DFT results

| Formula | Space group | System | Theory | Remark | Result |
|---|---|---|---|---|---|
| SnNi5Y12 | No. 71 | - | DFT-r2SCAN | - | CIELAB lightness 77; a* coordinate in CIELAB color space 0.00; b* value 1; C* 1 |
| Al6CuNi2Rh3 | No. 12 | - | HLE17 | - | N(E) within ~0.4 eV of EF 0.429 states/eV per atom |
| Ca3Al2Ge4 | C2/m | - | DFT-r2SCAN | - | average partial charge on calcium by Bader partitioning 1.38 e; average partial charge on aluminum by Bader partitioning 1.59 e; average partial charge on germanium by Bader partitioning -1.83 e |
| Y6SiS5 | C2/m | - | DFT-r2SCAN | - | Y 4d electron count per atom (filled states) 2.1; Si 3p electron count per atom (filled states) 3.2; Si 3p-band center vs. EF (occupied states) -2.29 eV; S 3p electron count per atom (filled states) 4.7; S 3p-band center vs. EF (occupied states) -5.34 eV |
| BiHgBaNa | No. 216 | biaxially strained by +1% in the (111) plane | MS2 | doubtful | mh* (harmonic average over directions) 0.194 m₀ |
| Fe2Ba2N3 | No. 64 | (010) surface, a half layer of N termination above Ba | DFT-r2SCAN | - | average surface stress (fxx + fyy)/2 (positive in tension) 0.3 N/m |
| ordered ZnTe0.2Se0.8 | No. 119 | (1110) surface, Zn5TeSe4 termination above Zn5TeSe4, from the bulk band edges | DFT-r2SCAN | - | surface IP 5.64 eV |
| half-Heusler IrZrAs | - | for T = 300 K | DFT-r2SCAN | - | cubic force at classical thermal amplitudes (% of harmonic) 13; four-phonon scattering as a percentage of all scattering of heat-carrying phonons 4; off-diagonal contribution to lattice thermal conductivity in percent 1 |